{"formula": "BaW6Br3Cl11", "sg": "#1", "xc": "r²SCAN", "density [g/cm³]": 4.94, "energy above competing phases [meV/atom]": -3, "cohesive energy [eV/atom]": 4.40}
{"formula": "VTi2Pt2S10", "sg": "P-3m1", "xc": "r2SCAN+D3(BJ)", "density [g/cm³]": 5.032, "mean distance to the nearest neighbour [Å]": 2.397, "lattice constant a [Å]": 3.444, "lattice constant c [Å]": 27.54, "mean distance from the Ti site to its 6 nearest neighbours [Å]": 2.426}
{"formula": "Co2FeO4", "sg": "Imma", "xc": "r²SCAN", "density [g/cm³]": 5.70, "energy above competing phases [meV/atom]": 38, "cohesive energy [eV/atom]": 5.06}
{"formula": "Nb5Si3", "sg": "I4/mcm", "experiment": "density = 7.16 g/cm³", "xc": "r²SCAN", "density [g/cm³]": 7.13, "energy above competing phases [meV/atom]": 44, "cohesive energy [eV/atom]": 6.46, "states at Fermi level [per eV per atom]": 0.47}
{"formula": "ScAlB2N4", "sg": "Pm", "xc": "r²SCAN", "density [g/cm³]": 3.507, "mean distance to the nearest neighbour [Å]": 1.680, "lattice constant a [Å]": 4.556, "lattice constant b [Å]": 2.923, "lattice constant c [Å]": 5.318, "β of the conventional cell [°]": 90.52}
{"formula": "Si0.65Al0.29Ta0.06O1.89 glass", "xc": "a learned potential", "density [g/cm³]": 2.643, "number density [atoms/nm³]": 68.499, "mean coordination of the cations": 4.099}
{"formula": "amorphous Co42Fe23B21Si14", "xc": "r²SCAN", "remark": "a learned potential made the glass", "density [g/cm³]": 7.289, "mean coordination": 11.9, "mean bond length [Å]": 2.416, "formation energy [eV/atom]": -0.0853}
{"formula": "pyrochlore Dy2Pd2O7", "xc": "r²SCAN", "density [g/cm³]": 8.30, "energy above competing phases [meV/atom]": -110}
{"formula": "Al0.52Hf0.48O1.74 glass", "xc": "r2SCAN+rVV10", "remark": "a learned potential made the glass", "density [g/cm³]": 6.74}
{"formula": "Si0.59B0.23Ti0.18O1.89 glass", "xc": "r2SCAN+rVV10", "remark": "a learned potential made the glass", "density [g/cm³]": 2.27}
{"formula": "Mg8Ni5O14", "sg": "#2", "xc": "r2SCAN+U", "density [g/cm³]": 4.65, "energy above competing phases [meV/atom]": 55}
{"formula": "Ba3Ti2ReO6(BO3)2", "sg": "#46", "xc": "r²SCAN", "density [g/cm³]": 5.80, "cohesive energy [eV/atom]": 6.40}
{"formula": "CaAs2P", "sg": "#2", "xc": "r2SCAN+rVV10", "density [g/cm³]": 4.17, "energy above competing phases [meV/atom]": 27, "cohesive energy [eV/atom]": 3.66, "states at Fermi level [per eV per atom]": 0.03}
{"formula": "Ba2Sr6RhPt", "sg": "#225", "xc": "r²SCAN", "density [g/cm³]": 4.07}
{"formula": "Sc4Si3", "sg": "#217", "xc": "r²SCAN", "density [g/cm³]": 3.22, "energy above competing phases [meV/atom]": 283, "cohesive energy [eV/atom]": 4.85, "states at Fermi level [per eV per atom]": 0.64}
{"formula": "barium oxide (BaO)", "sg": "#194", "experiment": "BaO (Fm-3m): cohesive energy = 983 kJ/mol, or 5.09 eV per atom (298 K, standard enthalpy of atomisation); BaO (halite, Fm-3m): density = 6.09 g/cm³ (calculated from molar volume)", "xc": "r²SCAN", "density [g/cm³]": 5.12, "energy above competing phases [meV/atom]": 42, "cohesive energy [eV/atom]": 5.16}
{"formula": "Cs2KBaPb2Po(CO3)2F3", "sg": "#156", "xc": "r²SCAN", "density [g/cm³]": 5.25, "cohesive energy [eV/atom]": 4.68}
{"formula": "Ge0.48Se0.27Sb0.14Te0.11 glass", "xc": "r2SCAN+rVV10", "remark": "a learned potential made the glass", "density [g/cm³]": 5.213, "Young's modulus [GPa]": 34.410, "mean coordination": 3.177, "mean bond length [Å]": 2.572, "formation energy [eV/atom]": -0.004}
{"formula": "Cs2TiSe3", "sg": "Cmcm", "xc": "r²SCAN", "density [g/cm³]": 4.31, "energy above competing phases [meV/atom]": -43, "cohesive energy [eV/atom]": 3.78}
{"formula": "thallium bismuth sulfide (TlBiS2)", "sg": "#166", "xc": "r2SCAN+rVV10", "density [g/cm³]": 7.41, "energy above competing phases [meV/atom]": -21, "cohesive energy [eV/atom]": 3.26}
{"formula": "NbMn4Ir", "sg": "F-43m", "xc": "r²SCAN", "density [g/cm³]": 10.1}
{"formula": "tetragonal indium sulfide", "experiment": "density = 4.613 g/cm³ (β, single crystal), cohesive energy = 3.45 eV per atom (heats of formation)", "xc": "r2SCAN+rVV10", "density [g/cm³]": 4.57, "energy above competing phases [meV/atom]": -35, "cohesive energy [eV/atom]": 3.68}
{"formula": "In2SbAs", "sg": "#187", "xc": "r²SCAN", "density [g/cm³]": 6.830, "mean distance to the nearest neighbour [Å]": 2.918, "lattice constant a [Å]": 4.099, "lattice constant c [Å]": 21.37, "mean distance from the In site to its first shell of neighbours [Å]": 3.010}
{"formula": "Li3NbO3", "sg": "#31", "xc": "r²SCAN", "density [g/cm³]": 4.12, "energy above competing phases [meV/atom]": 71, "cohesive energy [eV/atom]": 5.08}